{"compound": "La4MgMo2O12", "space_group": "R-3", "system": "double counting: following, bands: pbesol, kelvin: 600", "method": "PBEsol+DMFT at 600 K", "share of the density of states projected onto magnetic ions at the poorer gap edge in dynamical mean-field theory (0 if there is no gap or a wide band sets it) [%]": 0.00}
{"compound": "TiV5C6", "space_group": "C2/m", "method": "r2SCAN+DMFT at 600 K with a fixed double counting", "share of the density of states projected onto magnetic ions at the poorer gap edge in dynamical mean-field theory (0 if there is no gap or a wide band sets it) [%]": 0.00}
{"compound": "Zr3Cr2Ga6", "space_group": "#59", "method": "PBEsol+DMFT at 600 K with a fixed double counting", "share of the density of states projected onto magnetic ions at the poorer gap edge in dynamical mean-field theory (0 if there is no gap or a wide band sets it) [%]": 0.00}
{"compound": "La8MgCo6", "space_group": "#148", "system": "double counting: fixed, kelvin: 600", "method": "PBEsol+DMFT at 600 K with a fixed double counting", "share of the density of states projected onto magnetic ions at the poorer gap edge in dynamical mean-field theory (0 if there is no gap or a wide band sets it) [%]": 0.00}
{"compound": "La4FeCo2NiSi4", "space_group": "P-42m", "system": "double counting: fixed, kelvin: 600", "method": "PBEsol+DMFT at 600 K with a fixed double counting", "share of the density of states projected onto magnetic ions at the poorer gap edge in dynamical mean-field theory (0 if there is no gap or a wide band sets it) [%]": 0.00}
{"compound": "PdAsS", "space_group": "#198", "method": "PBEsol+DMFT at 600 K with a fixed double counting", "share of the density of states projected onto magnetic ions at the poorer gap edge in dynamical mean-field theory (0 if there is no gap or a wide band sets it) [%]": 0.00}
{"compound": "A15 Ti3Ir", "method": "PBEsol+DMFT at 600 K with a fixed double counting", "share of the density of states projected onto magnetic ions at the poorer gap edge in dynamical mean-field theory (0 if there is no gap or a wide band sets it) [%]": 0.00}
{"compound": "Cr3GaN", "space_group": "#115", "method": "PBEsol+DMFT at 600 K", "share of the density of states projected onto magnetic ions at the poorer gap edge in dynamical mean-field theory (0 if there is no gap or a wide band sets it) [%]": 0.00}
{"compound": "VPd6Sb", "space_group": "Fm-3m", "system": "double counting: fixed, bands: r2scan, kelvin: 600", "method": "r2SCAN+DMFT at 600 K with a fixed double counting", "share of the density of states projected onto magnetic ions at the poorer gap edge in dynamical mean-field theory (0 if there is no gap or a wide band sets it) [%]": 0.00}
{"compound": "Ni6AlSn", "space_group": "#123", "method": "r2SCAN+DMFT at 600 K with a fixed double counting", "share of the density of states projected onto magnetic ions at the poorer gap edge in dynamical mean-field theory (0 if there is no gap or a wide band sets it) [%]": 0.00}
{"compound": "NaCa6Mn7Te14", "space_group": "#147", "system": "double counting: fixed, bands: r2scan, kelvin: 600", "method": "r2SCAN+DMFT at 600 K with a fixed double counting", "share of the density of states projected onto magnetic ions at the poorer gap edge in dynamical mean-field theory (0 if there is no gap or a wide band sets it) [%]": 0.00, "DMFT lasting moment m averaged over the Mn sites [μ_B]": 4.51}
{"compound": "Ru3Ge7", "space_group": "Im-3m", "method": "r2SCAN+DMFT at 600 K with a fixed double counting", "share of the density of states projected onto magnetic ions at the poorer gap edge in dynamical mean-field theory (0 if there is no gap or a wide band sets it) [%]": 0.00}
{"compound": "TiVN2", "space_group": "#166", "method": "PBEsol+DMFT at 600 K with a fixed double counting", "share of the density of states projected onto magnetic ions at the poorer gap edge in dynamical mean-field theory (0 if there is no gap or a wide band sets it) [%]": 0.00}
{"compound": "Co3Rh5", "space_group": "#12", "system": "double counting: fixed, bands: r2scan, kelvin: 600", "method": "r2SCAN+DMFT at 600 K with a fixed double counting", "share of the density of states projected onto magnetic ions at the poorer gap edge in dynamical mean-field theory (0 if there is no gap or a wide band sets it) [%]": 0.00}
{"compound": "zeta-dimanganese nitride", "method": "PBEsol+DMFT at 600 K", "share of the density of states projected onto magnetic ions at the poorer gap edge in dynamical mean-field theory (0 if there is no gap or a wide band sets it) [%]": 0.00, "DMFT lasting moment m averaged over the Mn sites [μ_B]": 3.70}
{"compound": "ScCoNiSn", "space_group": "#216", "system": "double counting: fixed, bands: r2scan, kelvin: 600", "method": "r2SCAN+DMFT at 600 K with a fixed double counting", "share of the density of states projected onto magnetic ions at the poorer gap edge in dynamical mean-field theory (0 if there is no gap or a wide band sets it) [%]": 0.00}
{"compound": "Sc2IrO6", "space_group": "#136", "system": "double counting: following, bands: r2scan, kelvin: 600", "method": "r2SCAN+DMFT at 600 K with no U on the anions", "share of the density of states projected onto magnetic ions at the poorer gap edge in dynamical mean-field theory (0 if there is no gap or a wide band sets it) [%]": 0.00}
{"compound": "Ni3Pd5Te", "space_group": "#38", "system": "u: 7.0, double counting: fixed, bands: r2scan, kelvin: 600", "method": "r2SCAN+DMFT at 600 K with U = 7 eV and a fixed double counting", "share of the density of states projected onto magnetic ions at the poorer gap edge in dynamical mean-field theory (0 if there is no gap or a wide band sets it) [%]": 0.00}
{"compound": "LaFe2SiC", "space_group": "#63", "system": "double counting: fixed, bands: pbesol, kelvin: 600", "method": "PBEsol+DMFT at 600 K with a fixed double counting", "share of the density of states projected onto magnetic ions at the poorer gap edge in dynamical mean-field theory (0 if there is no gap or a wide band sets it) [%]": 0.00}
{"compound": "Fe3Co4Ge2", "space_group": "P-3m1", "method": "r2SCAN+DMFT at 600 K with a fixed double counting", "share of the density of states projected onto magnetic ions at the poorer gap edge in dynamical mean-field theory (0 if there is no gap or a wide band sets it) [%]": 0.00, "DMFT lasting moment m averaged over the Fe sites [μ_B]": 2.34}
{"compound": "MnPt (platinum manganese)", "space_group": "#123", "system": "double counting: fixed, kelvin: 600", "method": "r2SCAN+DMFT at 600 K with a fixed double counting", "share of the density of states projected onto magnetic ions at the poorer gap edge in dynamical mean-field theory (0 if there is no gap or a wide band sets it) [%]": 0.00}
{"compound": "CoPd3S", "space_group": "R-3c", "system": "double counting: fixed, bands: pbesol, kelvin: 600", "method": "PBEsol+DMFT at 600 K with a fixed double counting", "share of the density of states projected onto magnetic ions at the poorer gap edge in dynamical mean-field theory (0 if there is no gap or a wide band sets it) [%]": 0.00}
{"compound": "MoFeSi", "space_group": "#63", "system": "double counting: fixed, bands: r2scan, kelvin: 600", "method": "r2SCAN+DMFT at 600 K with a fixed double counting", "share of the density of states projected onto magnetic ions at the poorer gap edge in dynamical mean-field theory (0 if there is no gap or a wide band sets it) [%]": 0.00}
{"compound": "YMn4C4", "space_group": "I4/m", "system": "double counting: fixed, bands: r2scan, kelvin: 600", "method": "r2SCAN+DMFT at 600 K with a fixed double counting", "share of the density of states projected onto magnetic ions at the poorer gap edge in dynamical mean-field theory (0 if there is no gap or a wide band sets it) [%]": 0.00}